Calculated properties

Within AM05, VMoTaO6 (P42nm) (remark: not the ground state) is found to have a density of states N(E) averaged over approximately EF ± 0.4 eV of 0.476 states/eV per atom, a degree of spin polarisation around EF of 73.76 % and a maximum spin magnetic moment on a single atom of 1.767 μB.
Mg₂C (Fm3̄m, No. 225) was studied in SevenNet-l3i5 (machine-learned potential), where its bulk modulus B equals 105 GPa. Experiment gives it a bulk modulus of 87 GPa (cubic).
Within AM05, Zr₆PdGa (Pm3̄, No. 200) (remark: doubtful: it includes the strain energy of another functional's geometry) is found to have a formation energy per atom of -0.34 eV/atom.
Within r2SCAN+D4, the (10-1) surface of AgCdBr3 (P21) is found to have a specific surface energy of 0.16 J/m².
CaMgLa₂Ga₈ (P4̄m2, No. 115) (2 + 2 superlattice) was studied in r²SCAN, where its density ρ equals 5.958 g cm⁻³, its average distance from each atom to its closest neighbor equals 2.871 angstrom, its unit-cell edge length a equals 5.750 angstrom, its unit-cell parameter c equals 15.18 angstrom, its average distance from Ca to its 16 nearest neighbors equals 3.357 angstrom and its average distance from Mg to its 16 nearest neighbors equals 3.310 angstrom.
Within r²SCAN, BaNiIrSi₂ (I4̄m2, No. 119) is found to have a real relative permittivity (n² − k²) at 633 nm of -3.9 and an imaginary part of the dielectric constant at a wavelength of 633 nm of 12.
Within r2SCAN+U+rVV10, GaTiSnCl₆ (C2, No. 5) is found to have a VBM-referenced center of mass of the occupied Sn 5s partial DOS of -5.15 eV, a Sn 5p orbital occupancy per atom of 1.3, a Cl 3p orbital occupancy per atom of 5.4 and a VBM-referenced center of mass of the occupied Cl 3p partial DOS of -3.40 eV.
Within rVV10, a two-dimensional (2D) nanosheet of CoPt₃Se₈ (R3̄m, No. 166) (1 layer) is found to have a cleavage energy Ecl of 0.55 J/m².
LaPd2Al3 (P6/mmm) was studied in r²SCAN, where its mean phonon frequency ⟨ω⟩ for La atoms equals 109 cm⁻¹, its mean phonon frequency ⟨ω⟩ for Pd atoms equals 106 cm⁻¹ and its mean phonon frequency ⟨ω⟩ for Al atoms equals 243 cm⁻¹.
TaAg₂In (P4mm, No. 99) was studied in r²SCAN, where its electron-phonon resistivity at 300 K equals 16.5 μΩ·cm.
Interstitial H in LuTaO4 (I41/a) was studied in DD-RSH-CAM, where its ε(+1/−1) − Ev equals 4.94 eV and its Ec − ε(+1/−1) equals 2.30 eV.
Within r2SCAN + spin-orbit coupling, conduction electrons in Sr₅Si₂N₆ (C2/c, No. 15) is found to have an absolute Seebeck coefficient S(T = 900 K) at doping level N = 1e+18 cm⁻³ of -527 uV/K, an absolute Seebeck coefficient S(T = 900 K) at doping level N = 1e+19 cm⁻³ of -330 uV/K and an absolute Seebeck coefficient S(T = 900 K) at doping level N = 1e+20 cm⁻³ of -148 uV/K.
Ba₂PdHg₃Ga₄ (P4̄m2, No. 115) was studied in PET-OMat-S (machine-learned potential) (remark: without LO-TO splitting), where its ω_max(Γ) equals 164 cm⁻¹.
Within r2SCAN+U, β-Mn₂V₂O₇ (C2/m, No. 12) is found to have a Pugh's ratio B/G of 2.94, a longitudinal wave speed cL of 6.15 km/s, a transverse sound velocity of 2.97 km/s, an average sound velocity of 3.34 km/s, a Debye characteristic temperature of 426 K and a minimum phonon thermal conductivity of 1.2 W/m·K.
Within r2SCAN with HSE06 band edges, crystalline Hf3MoN4 on amorphous HfO2 with 2 O/nm² between them (remark: a learned potential made the glass; doubtful) is found to have a p-type SBH of 4.177 eV.
Rb2AgF3 (C2/c) was studied in r²SCAN, where its average partial charge on rubidium by Bader partitioning equals 0.89 e, its average partial charge on silver by Bader partitioning equals 0.66 e and its average partial charge on fluorine by Bader partitioning equals -0.81 e.